| compound | symmetry | functional | remark | result |
|---|---|---|---|---|
| Cu16La7NiO32 | P1, No. 1 | r2SCANh | the magnetic order is undecided | net moment 5.00 μB/formula unit |
| INbO2 | Ama2, No. 40 | vdW-DF-cx | - | magnetic moment 0.00 μB per formula unit |
| HfN20Nb11 | Pm, No. 6 | DFT-r2SCAN | - | total spin moment per formula unit 0.00 μB |
| K2LaS4U | P2/m, No. 10 | r2SCAN+rVV10 | - | total magnetic moment 3.00 μB per formula unit |
| berthierite (FeS4Sb2) | - | optB88-vdW | - | net moment per formula unit 0.00 μB |
| Fe2IrO8Tc | Cmm2, No. 35 | DFT-r2SCAN | - | magnetic moment 0.00 μB/formula unit |
| C11O20S2 | P-1, No. 2 | r2SCAN+rVV10 | - | total magnetic moment 0.00 μB/formula unit |
| Ba2KNb3O10 | Cmcm, No. 63 | DFT-r2SCAN | - | magnetic moment 0.00 μB/formula unit |
| IrSiU | Pnma, No. 62 | LDA+SOC | other calculations of this phase find no net moment | total magnetic moment per formula unit 0.50 μB |
| BaIrO4 | P-1, No. 2 | DFT-r2SCAN | - | net moment per formula unit 0.00 μB |
| BaEr2O4 | Fd-3m, No. 227 | DFT-PBE | 4f moments left out | total magnetic moment 0.00 μB/formula unit |
| L12 Pt3V | - | DFT-PBE | - | magnetic moment 1.24 μB per formula unit |